Computed values

DFT-r2SCAN gives Zr3AlN [Cmcm] (at 600 K) a 100 × F<sub>cubic</sub>/F<sub>harmonic</sub> at classical thermal displacements of 18, a 100 × τ<sub>4ph</sub>⁻¹/τ<sub>total</sub>⁻¹ for heat-carrying modes of 6 and a wave-like tunneling share of κ<sub>L</sub> in percent of 2.
DFT-r2SCAN gives tetragonal Pd<sub>2</sub>BiLiO<sub>4</sub> [No. 129] (calculated at 300 K) a 100 × F<sub>cubic</sub>/F<sub>harmonic</sub> at classical thermal displacements of 16, a 100 × τ<sub>4ph</sub>⁻¹/τ<sub>total</sub>⁻¹ for heat-carrying modes of 4 and a wave-like tunneling share of κ<sub>L</sub> in percent of 1.
r2SCAN+U gives triclinic W<sub>2</sub>CoLi<sub>2</sub>O<sub>8</sub> [No. 2] (calculated at 600 K) a 100 × F<sub>cubic</sub>/F<sub>harmonic</sub> at classical thermal displacements of 21, a 100 × τ<sub>4ph</sub>⁻¹/τ<sub>total</sub>⁻¹ for heat-carrying modes of 13 and a wave-like tunneling share of κ<sub>L</sub> in percent of 22.
DFT-r2SCAN gives trigonal AlInTeO<sub>6</sub> [No. 163] (calculated at 600 K) a 100 × F<sub>cubic</sub>/F<sub>harmonic</sub> at classical thermal displacements of 17, a 100 × τ<sub>4ph</sub>⁻¹/τ<sub>total</sub>⁻¹ for heat-carrying modes of 5 and a wave-like tunneling share of κ<sub>L</sub> in percent of 6.
DFT-r2SCAN gives monoclinic Cu<sub>2</sub>PO<sub>4</sub>F [No. 15] (calculated at 300 K) a 100 × F<sub>cubic</sub>/F<sub>harmonic</sub> at classical thermal displacements of 15 and a wave-like tunneling share of κ<sub>L</sub> in percent of 51.
DFT-r2SCAN gives orthorhombic Fe<sub>2</sub>KSe<sub>3</sub> [No. 63] (calculated at 300 K) a 100 × F<sub>cubic</sub>/F<sub>harmonic</sub> at classical thermal displacements of 22, a 100 × τ<sub>4ph</sub>⁻¹/τ<sub>total</sub>⁻¹ for heat-carrying modes of 34 and a wave-like tunneling share of κ<sub>L</sub> in percent of 19.
DFT-r2SCAN gives rhombohedral ZrAg<sub>2</sub>TeO<sub>6</sub> [No. 148] (calculated at 300 K) a 100 × F<sub>cubic</sub>/F<sub>harmonic</sub> at classical thermal displacements of 15, a 100 × τ<sub>4ph</sub>⁻¹/τ<sub>total</sub>⁻¹ for heat-carrying modes of 18 and a wave-like tunneling share of κ<sub>L</sub> in percent of 10.
DFT-r2SCAN gives orthorhombic VCa<sub>2</sub>O<sub>4</sub>Cl [No. 57] (calculated at 600 K) a 100 × F<sub>cubic</sub>/F<sub>harmonic</sub> at classical thermal displacements of 22, a 100 × τ<sub>4ph</sub>⁻¹/τ<sub>total</sub>⁻¹ for heat-carrying modes of 21 and a wave-like tunneling share of κ<sub>L</sub> in percent of 47.